First-principles data

At the r²SCAN level, N_{O}-Li_{i} in monoclinic HfO2 (P21/c, No. 14) (remark: some electrons of N_O–Li_i(-2) may be the host's own) shows a metastable E(−1/−2) - E_VBM of 4.80 eV.
According to r²SCAN, F_{O}-H_{i} in α-Al2O3 (R-3c, No. 167) has a metastable E(+2/+1) - E_VBM of 4.88 eV, a metastable E(+1/0) - E_VBM of 3.23 eV and a metastable E(−1/−2) - E_VBM of 6.49 eV.
According to r²SCAN, Mg_{Hf}-V_{O} in HfZrO4 (Pc, No. 7) (an ordered alloy) has a metastable E(+1/0) - E_VBM of 0.04 eV and a metastable E(−3/−4) - E_VBM of 4.60 eV.
According to HSE06, Ti on Hf's site next to a vacancy of Hf in HfSiO4 (I41/amd) (remark: Ti_Hf–v_Hf(-4) may not be converged) has a metastable E(−3/−4) - E_VBM of 1.84 eV and a metastable E_CBM - E(−3/−4) of 5.40 eV.